DFT results

Q: What does DFT-r2SCAN give for Mn$_{5}$Ir$_{3}$ (No. 115)?
A: The density is 12.81 g/cm³, the energy above competing phases is 25 meV/atom, the cohesive energy is 5.08 eV/atom and the states at Fermi level is 0.55 per eV per atom.

Task: estimate the r2SCAN+rVV10 result for amorphous Ga12Te88 (remark: a learned potential made the glass).
Answer: density 5.628 g/cm³, Young's modulus 21.054 GPa, mean coordination 2.547, mean bond length 2.780 Å and formation energy -0.002 eV/atom